First-principles data

| compound | symmetry | system | theory | remark | result |
|---|---|---|---|---|---|
| AgCu2PS4 | Pmn21 | +2.4% uniaxial strain along [010] | r²SCANh | - | theoretical direct band gap 2.340 eV |
| ZnCaF₄ | #88 | - | r2SCAN | - | constant-volume specific heat capacity at 298 K 0.712 J g⁻¹ K⁻¹ |
| Nb₄C₂AsS | #187 | - | r2SCAN | - | ε″ (interband, 3 eV) 13; ε″ (interband, 5 eV) 11 |
| NbHf₃S₈ | #166 | - | r²SCAN+rVV10 | - | Hf 5d partial density of states at the Fermi level per eV per Hf atom 0.12; Nb 4d partial density of states at the Fermi level per eV per Nb atom 1.12; S 3p partial density of states at the Fermi level per eV per S atom 0.072 |
| BiInPd₂Zr₂ | #122 | positive charge carriers (holes) | HSE06 + SOC | - | Seebeck coefficient at 300 K and a carrier concentration of 1e+18 cm⁻³ 566 μV/K; Seebeck coefficient at 300 K and a carrier concentration of 1e+19 cm⁻³ 370 μV/K; Seebeck coefficient at 300 K and a carrier concentration of 1e+20 cm⁻³ 185 μV/K; Seebeck coefficient at 300 K and a carrier concentration of 1e+21 cm⁻³ 60 μV/K |
| ScAu on CdZnTe2(110) | - | - | r2SCAN | - | interfacial energy σ -0.23 J/m2 |
| Ba2PtBi2 | C2/m | - | r²SCAN+rVV10 | - | Ba 5d partial density of states at the Fermi level per eV per Ba atom 0.27; Pt 5d partial density of states at the Fermi level per eV per Pt atom 0.35; Bi 6s partial density of states at the Fermi level per eV per Bi atom 0.018; Bi 6p partial density of states at the Fermi level per eV per Bi atom 0.49 |
| Ru₂ScGe₂ | #139 | Ga replacing Ge (Ga_Ge), 25% Ga substitution | r²SCAN+rVV10 | - | average DOS within approximately ±0.4 eV of the Fermi level 0.529 states/eV per atom |
| Sr₂₀Ti₂₀O₆₀ glass (at.%) | - | Cl replacing O (Cl_O) | HSE06 | this method failed its lab check; a learned potential made the glass; the carrier often lies away from the defect | σ of ε(0/-1) − E_VBM over sites 0.23 eV; σ of ε(+1/-1) − E_VBM over sites 0.08 eV |
| TiMo4In | F-43m | - | PBEsol | without LO-TO splitting | highest optical phonon frequency at Γ 315 cm⁻¹ |
| SnCaSe₂ | #166 | - | r2SCAN | - | bulk modulus K 52 GPa |
| Pd₉Ti₅P₇ | #38 | - | r2SCAN | - | mean atomic volume 14 A^3/atom |